ensemble Monte Carlo (on r2SCAN's valleys corrected by HSE06) run on ZnSnAsP (space group I212121) finished: fall of the electrons' velocity between the field of its maximum and twice that field = 30 %, maximum drift velocity of electrons = 2.05 10⁷ cm/s, field at which electrons reach 90% of their maximum velocity = 3.4 kV/cm, electron mobility along the field by Monte Carlo = 7900 cm²/(V s), field at the electrons' peak velocity = 4.9 kV/cm, mean energy of electrons at 100 kV/cm = 0.592 eV